Calculated properties

r2SCAN meta-GGA gives tetragonal La<sub>2</sub>Rh<sub>4</sub>InGe<sub>3</sub> (P-4m2) an interband contribution to ε<sub>2</sub> at 0.5 eV of 58, an interband contribution to ε<sub>2</sub> at 0.75 eV of 52, an interband contribution to ε<sub>2</sub> at 1 eV of 39, an interband contribution to ε<sub>2</sub> at 1.25 eV of 24, an interband contribution to ε<sub>2</sub> at 1.5 eV of 18 and an interband contribution to ε<sub>2</sub> at 2 eV of 16.
r2SCAN meta-GGA predicts that rhombohedral Y<sub>8</sub>GeAs<sub>3</sub>Se<sub>4</sub> (R-3m) has a R(450 nm) of 30 %, a R(550 nm) of 25 %, a R(633 nm) of 25 % and a R(650 nm) of 25 %.
r2SCAN+U gives trigonal FeRh<sub>2</sub>O<sub>6</sub> (P-31m) a L* value of 60, an a* value of 1, a CIELAB b* of 4 and a C* value in CIELAB color space of 4.
r2SCAN+U predicts that ZnUF6 (C2/m) has an energy above hull (E<sub>hull</sub>) of 63 meV atom⁻¹ and a crystal density of 5.01 g cm⁻³.
r2SCAN meta-GGA gives rhombohedral BaSr<sub>4</sub>In<sub>2</sub> (R-3m) a shear modulus of 11.6 GPa, a tensile modulus of 29.5 GPa, a Poisson's ratio (μ) of 0.27, a crystal density of 4.08 g cm⁻³, a bulk modulus (K) of 20.8 GPa and an A^U of 0.29.
r2SCAN meta-GGA predicts that tetragonal Zr<sub>2</sub>RhZn<sub>2</sub>In<sub>6</sub> (P4/mmm) has a volume per atom of 20 Å3/atom.
r2SCAN meta-GGA predicts that orthorhombic Rh<sub>6</sub>Al<sub>5</sub>Si (Immm) has an average partial charge on rhodium by Bader partitioning of -1.86 e, an average partial charge on aluminum by Bader partitioning of 2.09 e and an average partial charge on silicon by Bader partitioning of 0.69 e.
HSE06+SOC predicts that electrons in SrGeO4H2 (I-42d) has a thermopower S with 1e+18 carriers/cm³ at 900 K of -526 μV K⁻¹, a thermopower S with 1e+19 carriers/cm³ at 900 K of -330 μV K⁻¹ and a thermopower S with 1e+20 carriers/cm³ at 900 K of -150 μV K⁻¹.
r2SCAN meta-GGA gives tetragonal Cu<sub>4</sub>AgZn<sub>5</sub> (P4/mmm) a R(450 nm) of 44 %, a R(550 nm) of 78 %, a R(633 nm) of 95 % and a R(650 nm) of 96 %.
r2SCAN+rVV10 predicts that I-4 Cu2ZnSnSe4(100) on I-42d ZnGeAs2(100) has a separation work of 1.70 J/m^2, a smallest cross-interface atomic separation of 2.33 Å and an interfacial dipole energy of 0.0415 eV.
HSE06 hybrid DFT predicts that triclinic C<sub>6</sub>H<sub>11</sub>O<sub>5</sub>N (P1) has a calculated bandgap energy of 6.6 eV.
r2SCAN meta-GGA predicts that B_Si substitutional impurity at the PdSi(001)∥Si(111) interface (1.3×10¹⁴/cm²) (remark: an idealized interface; this method failed its lab check) has an energy of the substitutional solute deep inside the Si region, relative to the primary interface site of 0.48 eV, an E(Si site, 6th atomic layer of Si) − E(main interface site) of 0.40 eV, a solute energy relative to the main interface site (Si site, third atomic layer on the Si side) of 0.17 eV, a dopant energy on the Si lattice site in the second Si atomic layer from the interface, relative to the primary interface site of 0.00 eV, a relative energy when substituting for Si in the first Si atomic layer (main interface site = 0) of 0.01 eV and an E<sub>rel</sub> (Si site, PdSi interior, main interface site = 0) of 1.12 eV.